DFT results

r²SCAN predicts that Cu5F8 (space group C2/m, no. 12) has a unit-cell volume of 336.4 Å³, a number of formula units Z of 2 and a volume per atom of 12.94 Å³.
r2SCAN+rVV10 predicts that K2NiF4-type Rb2ZnF4 (space group I4/mmm) has a conventional cell volume (14 atoms) of 228.5 Å³.
r²SCAN gives Pd5Cu2In2 (space group P4_2/mnm, no. 136) a volume of the conventional unit cell of 273.8 Å³ and a number of atoms in the cell of 18.
SevenNet-l3i5 (machine-learned potential) predicts that Na2Li2RhO4 (space group C2/m) has a unit cell volume of 206.9 Å³ and a number of formula units Z of 2.
r²SCAN predicts that In3AlP4 (space group Pm, no. 6) has a unit cell volume (8 atoms) of 194.6 Å³.
PET-OMat-S (machine-learned potential) gives Co2N (space group Pnnm) a unit cell volume of 54.75 Å³, a number of atoms in the cell of 6 and a volume per atom of 9.126 Å³.
MACE-MPA-0 (machine-learned potential) predicts that W2MoSi6 (space group C222) has a cell volume (Z = 2) of 241.4 Å³.
PET-OMAD-S (machine-learned potential) gives Al3PSbAs (space group Cm) a cell volume (24 atoms) of 573.3 Å³.
PET-OMat-S (machine-learned potential) gives NbZrCN (space group R3m) a volume of the unit cell (hexagonal axes) of 142.5 Å³ and a number of formula units Z of 3.
PET-OMat-S (machine-learned potential) predicts that ZnY2Cu2 (space group P4/mbm) has a unit cell volume of 202.0 Å³ and a number of formula units Z of 2.
r²SCAN predicts that Ni2TaIn (space group P4/mmm, no. 123) has a unit-cell volume (4 atoms) of 59.92 Å³ and a volume per atom of 14.98 Å³.
r2SCAN+D3(BJ) gives zinc-blende GaAs (space group F-43m) a unit cell volume of 180.6 Å³ and a number of formula units Z of 4.
PBEsol+D3 predicts that SrGaPO (space group P3m1, no. 156) has a cell volume of 77.31 Å³ and a number of atoms in the cell of 4.
r2SCAN+U predicts that Cr2GeO5 (space group P2_1/c, no. 14) has a unit cell volume of 675.2 Å³ and a number of formula units Z of 8.
r²SCAN predicts that Ca2MgGa7 (space group P-4m2, no. 115) has a cell volume V (Z = 1) of 201.9 Å³.
r²SCAN gives LiGd2AsS2 (space group Immm) a volume of the conventional unit cell of 281.5 Å³, a number of atoms in the cell of 12 and a volume per atom of 23.46 Å³.
PET-OMat-S (machine-learned potential) predicts that Na2LiSbSe4 (space group I-4, no. 82) has a unit cell volume of 461.7 Å³ and a number of formula units Z of 2.
r²SCAN gives tetragonal strontium molybdate a unit cell volume (24 atoms) of 350.9 Å³.
r²SCAN predicts that MoCu2Ni (space group P4/mmm, no. 123) (remark: doubtful: a missing or small moment may come from starting with too little spin, or none) has a unit cell volume (Z = 1) of 50.11 Å³.
CHGNet 0.3.0 (machine-learned potential) gives HfMoN2 (space group P-6m2, no. 187) a conventional cell volume (4 atoms) of 42.69 Å³.
vdW-DF-cx predicts that MgAl (space group P4/mmm, no. 123) has a cell volume V (2 atoms) of 38.23 Å³.
r2SCAN+rVV10 predicts that GeWTe3 (space group P4/nmm, no. 129) has a unit-cell volume of 262.5 Å³, a number of atoms in the cell of 10 and a volume per atom of 26.25 Å³.
vdW-DF-cx predicts that L12 Pt3Sn (space group Pm-3m) has a unit cell volume (Z = 1) of 64.79 Å³.
r²SCAN gives BaSr3Cu4Sb4 (space group C2/m, no. 12) a cell volume V of 645.7 Å³, a number of atoms in the cell of 24 and a volume per atom of 26.90 Å³.